formula  space group  functional  elastic shear modulus [GPa]  Young modulus [GPa]  lateral contraction ratio ν  mass density [g/cm3]  incompressibility K [GPa]  Ranganathan–Ostoja-Starzewski anisotropy index
BaCu(PO$_{4}$)Cl  P2$_{1}$2$_{1}$2$_{1}$, #19  r2SCAN  33.2  84.5  0.27  4.40  61.6  0.31